* scandium molybdenum oxide ScMoO4 (Pbcn, #60): r2SCAN+U max. phonon frequency 783 1/cm, highest zone-centre LO frequency 771 1/cm, ⟨ω_ph⟩ 372 1/cm, equivalent Debye temperature for the first phonon frequency moment 713 K, largest gap in the phonon spectrum 0 1/cm, zero-point vibrational energy 69.2 meV/atom